Computed values

[DFT-PBEsol] BaSi2 (R-3m), As substituting for Si (site 2 of 2), site fraction 1/16: ΔE_sub = -0.13 eV
[r2SCAN+rVV10] W3MoSe8 (P-6m2): cell volume per atom = 20.7 A^3/atom
[DFT (r2SCAN)] KBiP2S6 (P21): abs(CQ) for Bi = 127 MHz, position of the highest-frequency peak in the bismuth NQR spectrum = 20.5 MHz
[rev-vdW-DF2] HfZrSn2S8 (I-4m2): cell volume per atom = 23.8 A^3/atom
[DFT (r2SCAN)] Ca3Ga4Al4 (Immm): volume-normalised absorption cross-section of a small spherical particle in water over 400–700 nm = 10 μm²/μm³, volume-normalised absorption cross-section of a small spherical particle in water over 700–1350 nm = 3.3 μm²/μm³
[DFT (r2SCAN)] ZrNbRu2Si2 (Pm): average Bader volume of Zr = 12.8 Å3, average Bader volume of Nb = 13.9 Å3, average Bader volume of Ru = 17.8 Å3, average Bader volume of Si = 14.7 Å3
[DFT (r2SCAN)] SrCa2Pt2 (P4/mbm): free-carrier plasma energy without interband screening = 2.12 eV, minimum unscreened plasma energy over polarizations = 1.99 eV, energy of the lowest-lying plasmon = 8.30 eV, plasmonic figure of merit −ε′/ε″ at 633 nm = 0.03, solar absorptance at zero transmittance = 48 %, luminous transmittance T_lum for a 10 nm thin film = 31 %
[DFT (r2SCAN)] CoRuAlGe (F-43m), 99Ru Mössbauer spectrum: Ru Mössbauer isomer shift with respect to ruthenium metal = -0.43 mm/s, signed quadrupole coupling constant (QCC) of Ru = 0.03 mm/s, EFG Vzz (Ru) = 0.42 ×10²¹ V/m², EFG asymmetry parameter η at the Ru site = 0.00